First-principles data

r2SCAN run on Ba3AuIn3Ge2 (P-62m) finished: ρ × λ (worst axis) = 51.7 ×10⁻¹⁶ Ω m²